According to r2SCAN+rVV10 with HSE06 band edges, Au (111) on a ScN (001) (rock salt type) substrate has an electron barrier of 0.47 eV.